Calculated properties

CsAu2As (Cmcm) | DFT-r2SCAN | unit-cell volume 534.6 Å³ | number of atoms in the cell 16
Y5PAs4 (#71) | DFT-r2SCAN | unit-cell volume 486.7 Å³ | number of formula units Z 2 | volume per atom 24.33 Å³
Ag2CoSc3 (#65) | DFT-PBEsol | unit-cell volume 425.6 Å³ | number of formula units Z 4
TaMoCN (#123) | DFT (LDA) | unit-cell volume 40.70 Å³ | number of atoms in the cell 4 | volume per atom 10.17 Å³
In2Al2As3Sb (R3m) | SevenNet-0 (machine-learned potential) | unit-cell volume (hexagonal axes) 670.1 Å³ | number of atoms in the cell 24
NaAg2Cl5 (Cmcm) | r2SCAN+rVV10 | unit-cell volume (Z = 4) 803.8 Å³ | volume per atom 25.12 Å³
inverse perovskite SnSr3O | DFT-PBEsol | unit-cell volume (5 atoms) 131.9 Å³
Mn5CrV4 (#123) | DFT-r2SCAN | unit-cell volume (10 atoms) 135.1 Å³
TlSrO6Br (#149) | MACE-MPA-0 (machine-learned potential) | unit-cell volume 140.7 Å³ | number of atoms in the cell 9 | volume per atom 15.63 Å³
BaTa4C6 (P4/mmm) | SevenNet-0 (machine-learned potential) | unit-cell volume 163.5 Å³ | number of atoms in the cell 11
CuIrBa2 (#160) | PET-OMAD-S (machine-learned potential) | unit-cell volume (hexagonal axes, 12 atoms) 414.9 Å³
cubic strontium titanium oxide | DFT-PBEsol | unit-cell volume (Z = 1) 59.34 Å³
BeAl (P-6m2) | LAK | unit-cell volume 25.22 Å³ | number of formula units Z 1
MnTi4P6O24 (#148) | DFT-r2SCAN | unit-cell volume (hexagonal axes, Z = 3) 1334 Å³ | volume per atom 12.70 Å³
GaAlY2O6 (#14) | DFT-r2SCAN | unit-cell volume 211.7 Å³ | number of formula units Z 2
Ru3YP4 (#2) | r2SCAN+rVV10 | unit-cell volume 247.2 Å³ | number of formula units Z 2 | volume per atom 15.45 Å³
CuS2C2O6F6 (#2) | MACE-MPA-0+D3(BJ) (machine-learned potential) | unit-cell volume (Z = 1) 231.6 Å³
Ba4Cu7Sn19 (I-43m) | r2SCAN+rVV10 | unit-cell volume 1673 Å³ | number of formula units Z 2 | volume per atom 27.89 Å³
Sn3VTi4 (#139) | DFT-r2SCAN | unit-cell volume (16 atoms) 291.2 Å³ | volume per atom 18.20 Å³
SrCrSnAs2 (Pbcm) | r2SCAN+rVV10 | unit-cell volume (Z = 16) 1938 Å³
ZnCdCs2F6 (#225) | PET-MAD-S 1.6 (machine-learned potential) | unit-cell volume 652.0 Å³ | number of formula units Z 4
MoTaSiC3 (#156) | optB88-vdW | unit-cell volume (Z = 1) 74.97 Å³ | volume per atom 12.50 Å³
GeSiO4 (#82) | rigid-ion Morse (force field) (remark: doubtful) | unit-cell volume (12 atoms) 226.4 Å³ | volume per atom 18.86 Å³
Fe4YbBaO7 (#4) | r2SCAN+U | unit-cell volume 357.2 Å³ | number of atoms in the cell 26
elemental silicon (Si) | CHGNet 0.3.0 (machine-learned potential) | unit-cell volume (8 atoms) 162.8 Å³
rhodium triiodide (RhI3) (#148) | r2SCAN+rVV10 | unit-cell volume (hexagonal axes) 779.3 Å³ | number of atoms in the cell 24
bcc indium metal | DFT-HSE06 | unit-cell volume 54.10 Å³ | number of atoms in the cell 2 | volume per atom 27.05 Å³
Tb7Cu2Te2 (Imm2) | DFT-HSE06 | unit-cell volume 605.9 Å³ | number of formula units Z 2
Zn3HgS4 (#156) | MACE-MPA-0 (machine-learned potential) | unit-cell volume 174.3 Å³ | number of formula units Z 1
GaCsSiO4 (#33) | DFT-r2SCAN | unit-cell volume 471.8 Å³ | number of formula units Z 4
LaRhBN (P4/nmm) | vdW-DF-cx | unit-cell volume 111.3 Å³ | number of formula units Z 2
ZnCaPN (#129) | HSE03 | unit-cell volume 127.0 Å³ | number of formula units Z 2 | volume per atom 15.88 Å³